titanium molybdenum iridium silicide Ti₂MoIrSi₄ (Pm), -1.5% (001) biaxial strain
functional: PET-MAD-S 1.6 (machine-learned potential)
energy relative to the unstrained cell: 4.416 meV/atom
mean in-plane stress, positive in tension: -3.401 GPa

white tin (tin), +0.8% (001) biaxial strain
functional: DFT-PBEsol
remark: doubtful
energy relative to the unstrained cell: 0.893 meV/atom

Al₃NP₂ (P3m1), +1.6% (112̄0) biaxial strain
functional: PET-OMat-S (machine-learned potential)
energy relative to the unstrained cell: 5.142 meV/atom
mean in-plane stress, positive in tension: 2.900 GPa

cooperite (platinum(II) sulfide), (001) biaxial strain, ε_∥ = -3%, ε_⊥ = 0
functional: DFT-PBE
energy relative to the unstrained cell: 29.06 meV/atom
mean in-plane stress, positive in tension: -8.549 GPa

ordered Ta₃Ge₀.₅Si₀.₅ (Pm3̄), -2% (001) biaxial strain
functional: MACE-MPA-0 (machine-learned potential)
energy relative to the unstrained cell: 20.16 meV/atom
mean in-plane stress, positive in tension: -10.48 GPa

BeTe (beryllium telluride) (F4̄3m), (001) biaxial strain, ε_∥ = +2.25%, ε_⊥ = 0
functional: DFT-PBEsol
energy relative to the unstrained cell: 9.197 meV/atom
mean in-plane stress, positive in tension: 2.870 GPa

ordered CdS₀.₅Se₀.₅ (P4̄m2), -1.6% (001) biaxial strain
functional: MACE-MPA-0 (machine-learned potential)
energy relative to the unstrained cell: 1.640 meV/atom
mean in-plane stress, positive in tension: -0.591 GPa

niningerite (magnesium sulfide), applied [110]–[001] shear of +1.5%
functional: DFT-PBE
energy relative to the unstrained cell: 0.681 meV/atom
shear stress: 0.813 GPa

lanthanum aluminum boride LaAl₂B (P6₂22), uniaxially strained by +2% along [112̄0], zero transverse strain
functional: PET-OMAD-S (machine-learned potential)
energy relative to the unstrained cell: 3.557 meV/atom
uniaxial stress, positive in tension: 3.061 GPa

KLaS₂ (potassium lanthanum sulfide) (R3̄m), +1.5% (0001) biaxial strain
functional: PBEsol+D3(BJ)
energy relative to the unstrained cell: 3.148 meV/atom
mean in-plane stress, positive in tension: 1.352 GPa

NiAs-type scandium monotelluride (P6₃/mmc), -1.2% uniaxial deformation along [0001]
functional: MACE-MPA-0 (machine-learned potential)
energy relative to the unstrained cell: 0.526 meV/atom
uniaxial stress, positive in tension: -0.565 GPa

sphalerite (zinc sulfide), +2% uniaxial deformation along [110]
functional: Stillinger-Weber (force field)
energy relative to the unstrained cell: 1.450 meV/atom
uniaxial stress, positive in tension: 1.236 GPa